Calculated properties

[PBEsol+DMFT] Ti2Mn2Rh2AlGe (P-4m2): Sommerfeld coefficient γ = 37.688 mJ/(mol K²)
[DFT (r2SCAN)] Ni6ZnGa (P4/mmm): distance to the convex hull = 13 meV per atom, atomization energy per atom = 4.22 eV per atom, density of states at the Fermi energy = 0.60 per eV per atom, unrenormalised electronic heat capacity coefficient = 11.28 mJ/(mol K²), crystallographic density Dx = 9.15 g/cc